First-principles data

RuAs4 (C2/c) (wavelength: 980, thickness: 1000, diameter: 20, bias: 1, gap: HSE06, bands: hse06, shift: -0.28) was studied in HSE06, with r²SCAN's spin-orbit correction and a shift set by hand (remark: with an input set by hand), where its theoretical band gap in the photodiode equals 0.60 eV.

Ca$_{2}$Ga$_{2}$O$_{5}$ (Pbcm, No. 57) was studied in HSE06, with r²SCAN's spin-orbit correction, where its theoretical band gap in the photodiode equals 4.03 eV.